First-principles data

Ag2PO3F (C2/c) by r2SCAN -> Cv (T = 50 K) 52.5 J/(mol K), Cv (T = 100 K) 82.6 J/(mol K), Cv (T = 200 K) 113.4 J/(mol K), Cv (T = 298 K) 131.6 J/(mol K), Cv (T = 600 K) 158.2 J/(mol K), Cv (T = 1000 K) 168.0 J/(mol K)
NiAs-type MnSb (P6₃/mmc) by r2SCAN -> Cv (T = 50 K) 18.8 J/(mol K), Cv (T = 100 K) 36.2 J/(mol K), Cv (T = 200 K) 45.6 J/(mol K), Cv (T = 298 K) 48.0 J/(mol K), Cv (T = 600 K) 49.4 J/(mol K), Cv (T = 1000 K) 49.8 J/(mol K)
sodium nickel fluoride Na₂NiF₅ (C2/c) by r²SCAN+U -> Cv (T = 50 K) 31.2 J/(mol K), Cv (T = 100 K) 80.8 J/(mol K), Cv (T = 200 K) 142.4 J/(mol K), Cv (T = 298 K) 168.0 J/(mol K), Cv (T = 600 K) 190.4 J/(mol K), Cv (T = 1000 K) 196.0 J/(mol K)
TiGeTe₆ (C2/m) by r²SCAN+rVV10 -> Cv (T = 50 K) 93.6 J/(mol K), Cv (T = 100 K) 152.8 J/(mol K), Cv (T = 200 K) 184.8 J/(mol K), Cv (T = 298 K) 192.8 J/(mol K), Cv (T = 600 K) 197.6 J/(mol K), Cv (T = 1000 K) 199.2 J/(mol K)
barium sulfide BaS₃ (P2₁2₁2) by r²SCAN+rVV10 -> Cv (T = 50 K) 36.4 J/(mol K), Cv (T = 100 K) 63.2 J/(mol K), Cv (T = 200 K) 84.0 J/(mol K), Cv (T = 298 K) 91.2 J/(mol K), Cv (T = 600 K) 97.6 J/(mol K), Cv (T = 1000 K) 98.8 J/(mol K)
BaMg₂Bi₂ intermetallic (P3̄m1) by r²SCAN+rVV10 -> Cv (T = 50 K) 58.5 J/(mol K), Cv (T = 100 K) 93.5 J/(mol K), Cv (T = 200 K) 115.0 J/(mol K), Cv (T = 298 K) 120.0 J/(mol K), Cv (T = 600 K) 123.5 J/(mol K), Cv (T = 1000 K) 124.5 J/(mol K)
ordered Hg₀.₅Cd₀.₅Te (R3m) by r²SCAN+rVV10 -> Cv (T = 50 K) 28.8 J/(mol K), Cv (T = 100 K) 41.8 J/(mol K), Cv (T = 200 K) 47.6 J/(mol K), Cv (T = 298 K) 48.8 J/(mol K), Cv (T = 600 K) 49.6 J/(mol K), Cv (T = 1000 K) 49.8 J/(mol K)
As2TeSe6 (C2/m) by r²SCAN+rVV10 -> Cv (T = 50 K) 95.4 J/(mol K), Cv (T = 100 K) 171.0 J/(mol K), Cv (T = 200 K) 208.8 J/(mol K), Cv (T = 298 K) 216.9 J/(mol K), Cv (T = 600 K) 222.3 J/(mol K), Cv (T = 1000 K) 224.1 J/(mol K)
Sr₂CoScPO₃ (P4/nmm) by r2SCAN -> Cv (T = 50 K) 36.0 J/(mol K), Cv (T = 100 K) 88.0 J/(mol K), Cv (T = 200 K) 144.8 J/(mol K), Cv (T = 298 K) 168.8 J/(mol K), Cv (T = 600 K) 190.4 J/(mol K), Cv (T = 1000 K) 196.0 J/(mol K)
yttrium magnesium vanadium oxide Y₄MgV₃O₁₂ (P1̄) by r²SCAN+U -> Cv (T = 50 K) 40 J/(mol K), Cv (T = 100 K) 136 J/(mol K), Cv (T = 200 K) 300 J/(mol K), Cv (T = 298 K) 384 J/(mol K), Cv (T = 600 K) 464 J/(mol K), Cv (T = 1000 K) 486 J/(mol K)
scandium vanadium oxide Sc₂V₃O₈ (P1̄) by r²SCAN+U -> Cv (T = 50 K) 16 J/(mol K), Cv (T = 100 K) 73 J/(mol K), Cv (T = 200 K) 182 J/(mol K), Cv (T = 298 K) 242 J/(mol K), Cv (T = 600 K) 299 J/(mol K), Cv (T = 1000 K) 315 J/(mol K)
holmium gallium oxide Ho₃GaO₆ (Cmc2₁) by r2SCAN -> Cv (T = 50 K) 34 J/(mol K), Cv (T = 100 K) 86 J/(mol K), Cv (T = 200 K) 159 J/(mol K), Cv (T = 298 K) 197 J/(mol K), Cv (T = 600 K) 234 J/(mol K), Cv (T = 1000 K) 243 J/(mol K)
AuSiF₆ (P1̄) by r²SCAN+rVV10 -> Cv (T = 50 K) 34.4 J/(mol K), Cv (T = 100 K) 69.6 J/(mol K), Cv (T = 200 K) 122.4 J/(mol K), Cv (T = 298 K) 152.0 J/(mol K), Cv (T = 600 K) 184.8 J/(mol K), Cv (T = 1000 K) 193.6 J/(mol K)
4M-YSeF by r2SCAN -> Cv (T = 50 K) 20.4 J/(mol K), Cv (T = 100 K) 44.4 J/(mol K), Cv (T = 200 K) 62.7 J/(mol K), Cv (T = 298 K) 68.7 J/(mol K), Cv (T = 600 K) 73.2 J/(mol K), Cv (T = 1000 K) 74.1 J/(mol K)
BaCuAsS₄ (I4̄) by r²SCAN+rVV10 -> Cv (T = 50 K) 59.5 J/(mol K), Cv (T = 100 K) 103.6 J/(mol K), Cv (T = 200 K) 144.9 J/(mol K), Cv (T = 298 K) 159.6 J/(mol K), Cv (T = 600 K) 170.8 J/(mol K), Cv (T = 1000 K) 172.9 J/(mol K)
strontium indium arsenide Sr₃In₂As₄ (Pnnm) by r²SCAN+rVV10 -> Cv (T = 50 K) 91.8 J/(mol K), Cv (T = 100 K) 168.3 J/(mol K), Cv (T = 200 K) 207.9 J/(mol K), Cv (T = 298 K) 216.9 J/(mol K), Cv (T = 600 K) 222.3 J/(mol K), Cv (T = 1000 K) 224.1 J/(mol K)
delafossite LuAgO₂ by r2SCAN -> Cv (T = 50 K) 27.2 J/(mol K), Cv (T = 100 K) 45.6 J/(mol K), Cv (T = 200 K) 70.4 J/(mol K), Cv (T = 298 K) 83.2 J/(mol K), Cv (T = 600 K) 94.8 J/(mol K), Cv (T = 1000 K) 98.0 J/(mol K)
rubidium calcium europium antimonide Rb₂CaEuSb₂ (P4̄m2) by r²SCAN+rVV10 -> Cv (T = 50 K) 92.4 J/(mol K), Cv (T = 100 K) 128.4 J/(mol K), Cv (T = 200 K) 143.4 J/(mol K), Cv (T = 298 K) 147.0 J/(mol K), Cv (T = 600 K) 148.8 J/(mol K), Cv (T = 1000 K) 149.4 J/(mol K)
silver copper fluoride Ag₂CuF₆ (P2₁/c) by r2SCAN -> Cv (T = 50 K) 51.3 J/(mol K), Cv (T = 100 K) 112.5 J/(mol K), Cv (T = 200 K) 175.5 J/(mol K), Cv (T = 298 K) 198.9 J/(mol K), Cv (T = 600 K) 217.8 J/(mol K), Cv (T = 1000 K) 222.3 J/(mol K)
ZnFeGaO4 (Imma) by r²SCAN+U -> Cv (T = 50 K) 14.0 J/(mol K), Cv (T = 100 K) 47.6 J/(mol K), Cv (T = 200 K) 103.6 J/(mol K), Cv (T = 298 K) 133.7 J/(mol K), Cv (T = 600 K) 162.4 J/(mol K), Cv (T = 1000 K) 170.1 J/(mol K)
scandium hafnium nitride ScHf₅N₆ (C2/m) by r2SCAN -> Cv (T = 50 K) 44 J/(mol K), Cv (T = 100 K) 107 J/(mol K), Cv (T = 200 K) 190 J/(mol K), Cv (T = 298 K) 236 J/(mol K), Cv (T = 600 K) 281 J/(mol K), Cv (T = 1000 K) 293 J/(mol K)
zinc indium telluride Zn₃In₂Te₆ (R3) by r²SCAN+rVV10 -> Cv (T = 50 K) 130 J/(mol K), Cv (T = 100 K) 213 J/(mol K), Cv (T = 200 K) 256 J/(mol K), Cv (T = 298 K) 266 J/(mol K), Cv (T = 600 K) 272 J/(mol K), Cv (T = 1000 K) 274 J/(mol K)
inverse spinel CuCo₂O₄ (Imma) by r²SCAN+U -> Cv (T = 50 K) 9.8 J/(mol K), Cv (T = 100 K) 38.5 J/(mol K), Cv (T = 200 K) 94.5 J/(mol K), Cv (T = 298 K) 127.4 J/(mol K), Cv (T = 600 K) 160.3 J/(mol K), Cv (T = 1000 K) 169.4 J/(mol K)
CsP7 (Pbcm) by r²SCAN+rVV10 -> Cv (T = 50 K) 53.6 J/(mol K), Cv (T = 100 K) 91.2 J/(mol K), Cv (T = 200 K) 145.6 J/(mol K), Cv (T = 298 K) 170.4 J/(mol K), Cv (T = 600 K) 191.2 J/(mol K), Cv (T = 1000 K) 196.8 J/(mol K)
dysprosium cobalt oxide DyCoO₃ (Pnma) by r²SCAN+U -> Cv (T = 50 K) 12.0 J/(mol K), Cv (T = 100 K) 33.0 J/(mol K), Cv (T = 200 K) 71.0 J/(mol K), Cv (T = 298 K) 93.0 J/(mol K), Cv (T = 600 K) 115.0 J/(mol K), Cv (T = 1000 K) 121.0 J/(mol K)
LaRhTe (F-43m) by r²SCAN+rVV10 -> Cv (T = 50 K) 37.8 J/(mol K), Cv (T = 100 K) 61.2 J/(mol K), Cv (T = 200 K) 70.8 J/(mol K), Cv (T = 298 K) 72.9 J/(mol K), Cv (T = 600 K) 74.4 J/(mol K), Cv (T = 1000 K) 74.7 J/(mol K)
ordered AgSn₀.₅Ge₀.₅S₂ (Pmn2₁) by r2SCAN -> Cv (T = 50 K) 38.0 J/(mol K), Cv (T = 100 K) 63.6 J/(mol K), Cv (T = 200 K) 85.6 J/(mol K), Cv (T = 298 K) 92.4 J/(mol K), Cv (T = 600 K) 98.0 J/(mol K), Cv (T = 1000 K) 99.2 J/(mol K)
ordered AgTe₀.₅S₁.₅ (Cc) by r2SCAN -> Cv (T = 50 K) 32.4 J/(mol K), Cv (T = 100 K) 50.7 J/(mol K), Cv (T = 200 K) 65.7 J/(mol K), Cv (T = 298 K) 70.2 J/(mol K), Cv (T = 600 K) 73.5 J/(mol K), Cv (T = 1000 K) 74.4 J/(mol K)
Ca2Pd3Ge (R-3m) by r2SCAN -> Cv (T = 50 K) 54.0 J/(mol K), Cv (T = 100 K) 107.4 J/(mol K), Cv (T = 200 K) 136.8 J/(mol K), Cv (T = 298 K) 143.4 J/(mol K), Cv (T = 600 K) 148.2 J/(mol K), Cv (T = 1000 K) 148.8 J/(mol K)
ordered AgI₀.₇₅Br₀.₂₅ (I4̄2m) by r²SCAN+rVV10 -> Cv (T = 50 K) 32.0 J/(mol K), Cv (T = 100 K) 43.6 J/(mol K), Cv (T = 200 K) 48.2 J/(mol K), Cv (T = 298 K) 49.0 J/(mol K), Cv (T = 600 K) 49.6 J/(mol K), Cv (T = 1000 K) 49.8 J/(mol K)
ordered Cd₀.₅Zn₀.₅S (Pmc2₁) by r2SCAN -> Cv (T = 50 K) 14.8 J/(mol K), Cv (T = 100 K) 28.2 J/(mol K), Cv (T = 200 K) 41.4 J/(mol K), Cv (T = 298 K) 45.8 J/(mol K), Cv (T = 600 K) 48.8 J/(mol K), Cv (T = 1000 K) 49.4 J/(mol K)
CaCuMnTe3 (P21/m) by r²SCAN+rVV10 -> Cv (T = 50 K) 70.8 J/(mol K), Cv (T = 100 K) 118.2 J/(mol K), Cv (T = 200 K) 140.4 J/(mol K), Cv (T = 298 K) 145.2 J/(mol K), Cv (T = 600 K) 148.8 J/(mol K), Cv (T = 1000 K) 149.4 J/(mol K)